{"formula": "FeCoP2", "sg": "P21/m", "case": "(011) surface, no spin", "xc": "r²SCAN", "surface formation energy [J m⁻²]": 1.59}
{"formula": "ThTlTe2Br", "sg": "P21/m", "case": "(100) surface, 9.1 Å film", "xc": "r²SCAN", "surface formation energy [J m⁻²]": 0.08}
{"formula": "BaCuSi (2 1 0)", "sg": "P213", "case": "outermost layer Cu, subsurface Cu and Si", "xc": "r²SCAN", "surface formation energy [J m⁻²]": 0.70}
{"formula": "CsNa2F3 (0 1 0)", "sg": "Immm", "case": "slab thickness = 4.6 Å", "xc": "LDA", "remark": "doubtful: it includes the strain energy of another functional's geometry", "surface formation energy [J m⁻²]": 0.44}
{"formula": "Y4Ni3HfO14", "sg": "R-3m", "case": "(10-17) surface, no spin", "xc": "r²SCAN+U", "remark": "may be polar", "surface formation energy [J m⁻²]": 1.51}
{"formula": "Sr6AlSb2 (10-10)", "sg": "P-62m", "case": "slab thickness = 22.4 Å", "xc": "optPBE-vdW", "remark": "doubtful: it includes the strain energy of another functional's geometry", "surface formation energy [J m⁻²]": 0.45}
{"formula": "ordered Zr0.25Ti0.75 (11-22)", "sg": "P63/mmc", "xc": "r²SCAN", "surface formation energy [J m⁻²]": 2.12}
{"formula": "La2SbSe (11-20)", "sg": "R-3m", "case": "slab thickness = 6.6 Å", "xc": "HSE06", "remark": "doubtful: it includes the strain energy of another functional's geometry", "surface formation energy [J m⁻²]": 0.94}
{"formula": "MnCoNi2", "sg": "I4/mmm", "case": "(100) surface, 6.9 Å film", "xc": "MEAM (force field)", "surface formation energy [J m⁻²]": 1.88}
{"formula": "Sr4Zr2TiO8Se2 (1 1 0)", "sg": "Pc", "xc": "r²SCAN", "surface formation energy [J m⁻²]": 0.91}
{"formula": "BaLaZnTe3", "sg": "Pnma", "case": "(101) surface", "xc": "r²SCAN+rVV10", "surface formation energy [J m⁻²]": 0.47}
{"formula": "RbLuSe2 (10-17)", "sg": "R-3m", "xc": "r²SCAN", "surface formation energy [J m⁻²]": 0.41}
{"formula": "Na2UO4", "sg": "Pbam", "case": "(010) surface, ending in NaO over O", "xc": "r²SCAN", "surface formation energy [J m⁻²]": 0.46}
{"formula": "Zn2AlO2N", "sg": "Cc", "case": "(010) surface", "xc": "r²SCAN", "surface formation energy [J m⁻²]": 1.50}
{"formula": "Cu2CdSiSeS3 (1 1 -2)", "sg": "Cm", "xc": "r²SCAN", "surface formation energy [J m⁻²]": 0.53}
{"formula": "Hf2Zr4AgHg", "sg": "Pmmm", "case": "(102) surface", "xc": "r²SCAN+rVV10", "surface formation energy [J m⁻²]": 2.11}
{"formula": "TaRh3 (0001)", "sg": "P63/mmc", "case": "slab thickness = 19.9 Å", "xc": "PBEsol", "surface formation energy [J m⁻²]": 2.75}
{"formula": "Ca5P3 (0001)", "sg": "P63/mcm", "xc": "r²SCAN+rVV10", "surface formation energy [J m⁻²]": 0.80}
{"formula": "Cs2Sn2S3 (3 0 1)", "sg": "I213", "xc": "r²SCAN", "remark": "perhaps lowered by a distortion", "surface formation energy [J m⁻²]": 0.32}
{"formula": "NaAuIn2 (0 0 1)", "sg": "Cmcm", "case": "outermost layer half a plane of NaAu, subsurface In", "xc": "r²SCAN", "surface formation energy [J m⁻²]": 0.77}
{"formula": "La2Pt6Si", "sg": "R-3m", "case": "(0001) surface", "xc": "LDA", "surface formation energy [J m⁻²]": 1.19}
{"formula": "AuCu2In4 (1 0 0)", "sg": "C2/m", "case": "slab thickness = 3.6 Å", "xc": "r²SCAN", "surface formation energy [J m⁻²]": 0.89}
{"formula": "Hf9Re4As (21-30)", "sg": "P63/mmc", "xc": "r²SCAN", "surface formation energy [J m⁻²]": 2.16}
{"formula": "TaV2C (10-10)", "sg": "P63/mmc", "xc": "r²SCAN", "surface formation energy [J m⁻²]": 2.69}